When HfTaAl2 (P4/mmm) is calculated with PET-OMat-S (machine-learned potential), the elastic constant C44 is 114.0 GPa and the Poisson's ratio (Hill average) is 0.288.
We ran r2SCAN on Y2Zr3Si4 (P21/c) and found that its nearest neighbours (Si–Si) is 2.50 Å, its nearest neighbours (Zr–Si) is 2.71 Å and its nearest neighbours (Y–Si) is 2.91 Å.